Computed values

TmPO4 (I41/amd) / revPBE / maximum phonon frequency at Γ with the non-analytical term correction 1129 cm⁻¹